DFT results

HSE12s run on InV3 (Cmmm, orthorhombic) finished: cell volume V (Z = 2) = 121.3 Å³